DFT results

MoV7Nb3Ti (P3m1) was studied in r2SCAN with the coupling to phonons, where its linear specific heat coefficient γel (r2SCAN, incl. any SOC correction) equals 35.56 mJ/(mol K²).